Simulation summary

r2SCAN+rVV10 gives monoclinic Fr<sub>2</sub>Mg<sub>2</sub>Po<sub>3</sub> [C2/m, no. 12] a nearest neighbours (Mg–Po) of 2.78 Å and a nearest neighbours (Fr–Po) of 3.82 Å. r2SCAN+U+rVV10 predicts that monoclinic Ni<sub>2</sub>I<sub>3</sub>Br [C2/m, no. 12] has a nearest neighbours (Ni–Br) of 2.59 Å and a nearest neighbours (Ni–I) of 2.72 Å.